First-principles data

Crystal & Symmetry & Case & Theory & Remark & Result & measured \\
\hline
AuCaO2 & C2/m & - & r2SCAN & without LO-TO splitting & highest-frequency Γ mode without LO–TO splitting 588 cm⁻¹ & - \\
Ga3Al5P4As4 & P1 & -4.5% strain applied along the [100] axis & mBEEF & - & density of states within about 0.4 eV of the Fermi energy 0.202 states/eV per atom & - \\
Al3CoRhRu & P3m1 & (11-20)-oriented surface, film thickness 6.2 Å & r²SCAN+rVV10 & - & work function 4.8 eV & - \\
TiMnCo2 & P4/mmm & - & LDA & - & density of states within about 0.2 eV of the Fermi energy 0.772 states/eV per atom; average Fermi velocity 3.001 10⁵ m/s; electron spin polarization in an energy window around E_F -17.06 %; highest spin moment of any atom 2.619 μ_B; E_MCA (positive: easy axis, negative: easy plane) -0.002 meV per atom; E_MCA/V (easy axis positive) -0.034 MJ/m³ & - \\
ZnNiCaBa & R3m & - & r²SCAN+rVV10 & - & wavelength of the reflectance dip 460 nm; reflectance at the dip 50 % & - \\
LuAg3Br6 & R3 & - & rSCAN & doubtful: it includes the strain energy of another functional's geometry & formation enthalpy -1.2 eV/atom & - \\
B2 thallium(I) chloride & - & - & LAK & - & a-axis length 3.916 Å & a = 3.834 Å (CsCl type, 298 K) \\
Cd3GeBr8 & R-3m & - & HSE06 & - & calculated minimum direct band gap 4.11 eV; calculated fundamental gap including spin–orbit effects 3.13 eV & - \\
BiPd2Te3 & P-3m1 & - & r²SCAN+rVV10 & metallic, and in good metals electrons carry most of the heat & Pugh's ductility index (B/G) 2.64; speed of sound (longitudinal) 3.24 km/s; sound velocity v_T (shear mode) 1.63 km/s; average elastic wave velocity v_m 1.82 km/s; Debye temperature 185 K; amorphous limit of the lattice thermal conductivity 0.42 W m⁻¹ K⁻¹ & - \\
full-Heusler CrRu2Ge & - & - & r2SCAN & - & Pugh's ductility index (B/G) 1.70; speed of sound (longitudinal) 6.63 km/s; sound velocity v_T (shear mode) 3.81 km/s; average elastic wave velocity v_m 4.23 km/s; Debye temperature 532 K; amorphous limit of the lattice thermal conductivity 1.4 W m⁻¹ K⁻¹ & - \\
In2AuLa & I4/mmm & - & r2SCAN & - & 5s-projected electron count per In site in the occupied bands 1.2; centroid of the occupied In 5s PDOS (E_F = 0) -5.09 eV; 5p-projected electron count per In site in the occupied bands 1.9; centroid of the occupied In 5p PDOS (E_F = 0) -2.42 eV & - \\
HfO2 & Pca21 & Si on Hf's site next to a vacancy of Hf & PBE0 & the host may rearrange around Si_Hf–v_Hf(-2); v_Hf can rearrange into a lower defect & pair binding energy for Si_Hf^{0} + V_Hf^{2-} ⇌ (Si_Hf-V_Hf)^{2-} (energy released on pairing) 1.24 eV & - \\
ZnIr6Fe & P4/mmm & - & r2SCAN & - & volume 14 Å³ per atom & - \\
Ni(UO2)2(PO4)2·12H2O & P-1 & - & r²SCAN+U+rVV10 & - & magnetic moment on the nickel atom 1.74 μ_B & - \\
Pt5Pu & P6/mmm & - & r2SCAN & - & calculated fundamental gap including spin–orbit effects 0.00 eV & - \\
TaMn2Ag2S6 & C2/m & - & r2SCAN & - & crystal density 5.51 g/cm³ & - \\
Ba2Ag3In4Al & P-4m2 & - & r2SCAN & - & crystal density 6.72 g/cm³ & - \\
Y4Se3S3 & Pmc2_1 & - & HSE06 & - & calculated energy gap 1.4 eV & - \\
rock-salt CrN & Fm-3m & N 1s core level, reference: TiN, in space group 225 & r2SCAN & - & binding energy relative to the valence band maximum 396.31 eV; core-level binding energy shift -0.86 eV; initial-state term of the binding energy shift ΔE_B -1.06 eV; final-state contribution to the CLS 0.20 eV & - \\
Ga2PdY & Cmcm & - & r2SCAN & - & zz component of the Y electric-field-gradient tensor in its principal axis system 3.33 ×10²¹ V/m²; η_Q(Y) 0.79; zz component of the Ga electric-field-gradient tensor in its principal axis system 4.03 ×10²¹ V/m²; η_Q(Ga) 0.22; magnitude of the Ga quadrupole coupling constant 16.7 MHz; highest zero-field quadrupole resonance frequency of the Ga nuclei 8.40 MHz & - \\
InGa3TeSe2S & Pm & - & r²SCAN+D3(BJ) & - & mean separation ⟨d⟩ between indium and its 4 closest neighbors 2.658 Å; mean separation ⟨d⟩ between gallium and its 4 closest neighbors 2.483 Å & - \\
C12H12Br2N2Zn & P-1 & - & r²SCAN+rVV10 & - & second-order elastic constant C44 5.9 GPa; second-order elastic constant C55 7.3 GPa; second-order elastic constant C66 7.5 GPa; second-order elastic constant C14 2.8 GPa; second-order elastic constant C15 -0.1 GPa; second-order elastic constant C16 1.8 GPa & - \\
Sn7Rh5 & I4mm & - & r2SCAN & - & density of states within about 0.4 eV of the Fermi energy 0.391 states/eV per atom & - \\
CrP2O8 & C2/c & - & r²SCAN+U & without LO-TO splitting & highest-frequency Γ mode without LO–TO splitting 1114 cm⁻¹ & - \\